{"compound": "Fe5O8", "space_group": "#2", "method": "r2SCAN+U", "net magnetization [μB/atom]": 0.31}
{"compound": "Zr5VC3", "space_group": "#12", "method": "DFT-r2SCAN", "net magnetization [μB/atom]": 0.00}
{"compound": "NaTl2NpBr6", "space_group": "P21/c", "method": "r2SCAN+U", "net magnetization [μB/atom]": 0.40}
{"compound": "CaCrAs2O7", "space_group": "#14", "method": "r2SCAN+U", "net magnetization [μB/atom]": 0.00}